yellow-phase CsI3Pb; optB86b-vdW; cell volume: 886.2 Å³; number of atoms in the cell: 20